Calculated properties

* BaPdIn₃ in I4mm, tetragonal: r2SCAN meta-GGA interband imaginary permittivity ε″ at 3 eV 9.5, interband imaginary permittivity ε″ at 5 eV 5.2
* La₂Co₄Ge₃Sb in P4mm, tetragonal: r2SCAN meta-GGA ΔH_f -0.52 eV/atom
* Ca2Cu(Te2O4F2)(TeO3)2 in P-1: HSE06 hybrid DFT calculated band gap 4.05 eV
* C18H30O24Zn3 in C2: r2SCAN+rVV10 Zn 3d orbital occupancy per atom 10, centre of gravity of the occupied Zn 3d states with respect to the top of the valence band -3.67 eV, H 1s orbital occupancy per atom 0.4, centre of gravity of the occupied H 1s states with respect to the top of the valence band -6.70 eV, C 2p orbital occupancy per atom 2.5, centre of gravity of the occupied C 2p states with respect to the top of the valence band -4.61 eV
* pseudobrookite iron(III) titanate(100) surface, top layer Fe₂TiO₅, then Fe₂TiO₅, from the bulk band edges: r2SCAN+U CBM depth below vacuum 3.78 eV
* CuHg2BSe4 in I-4, at 300 K: r2SCAN meta-GGA lattice component of thermal conductivity (κ_l) 0.68 W m⁻¹ K⁻¹, lattice contribution to thermal conductivity in the isotopically pure limit 0.70 W m⁻¹ K⁻¹, phonon thermal conductivity κ_ph in grains of size 100 nm 0.51 W m⁻¹ K⁻¹, phonon thermal diffusivity 0.40 mm²/s, isochoric volumetric heat capacity 1.70 MJ/(m³ K), heat-capacity-weighted anharmonic linewidth (% of frequency) 4.4
* praseodymium(III) hydride in C2/m, monoclinic: DFT (PBEsol) compression modulus 86 GPa
* SmNiP in P6₃/mmc, hexagonal: r2SCAN meta-GGA interband imaginary permittivity ε″ at 0.5 eV 19, interband imaginary permittivity ε″ at 0.75 eV 21, interband imaginary permittivity ε″ at 1 eV 19, interband imaginary permittivity ε″ at 1.25 eV 18, interband imaginary permittivity ε″ at 1.5 eV 18, interband imaginary permittivity ε″ at 2 eV 11